Ba3MgO (Pm-3m) | LDA | unit cell volume (5 atoms) 158.9 Å³ | volume per atom 31.79 Å³
HfZrGe2O8 (C222) | r2SCAN | unit cell volume (24 atoms) 295.7 Å³
trigonal Gd3O4 (P-3m1, no. 164) | r2SCAN | unit cell volume 1060 Å³ | number of formula units Z 10 | volume per atom 15.14 Å³
monoclinic Sc4SeSTe4 (Pm, no. 6) | r2SCAN+D3(BJ) | unit cell volume (10 atoms) 278.3 Å³ | volume per atom 27.83 Å³
HfZr4S3Se7 (P3m1) | r2SCAN+D3(BJ) | unit cell volume 369.4 Å³ | number of formula units Z 1
monoclinic Cd4Se3Te (Cm, no. 8) | PBE | unit cell volume 502.0 Å³ | number of formula units Z 2 | volume per atom 31.37 Å³
rhombohedral CsGeCl3 (R3m, no. 160) | vdW-DF-cx | unit cell volume (hexagonal axes) 461.6 Å³ | number of formula units Z 3
hexagonal ZrNb2TaS8 (P-6m2, no. 187) | rev-vdW-DF2 | unit cell volume (12 atoms) 240.3 Å³
orthorhombic Ga2Co2Ca (Fddd, no. 70) | MACE-MPA-0 (machine-learned potential) | unit cell volume (Z = 8) 701.2 Å³
trigonal Sn2Cd4SeTe5 (P3m1, no. 156) | MACE-MPA-0 (machine-learned potential) | unit cell volume 351.2 Å³ | number of formula units Z 1 | volume per atom 29.26 Å³
monoclinic GeSiAs2O (Cc, no. 9) | MACE-MPA-0 (machine-learned potential) | unit cell volume 436.6 Å³ | number of formula units Z 4 | volume per atom 21.83 Å³
monoclinic MnCuNa2O4 (C2/m, no. 12) | r2SCAN+U | unit cell volume (16 atoms) 163.4 Å³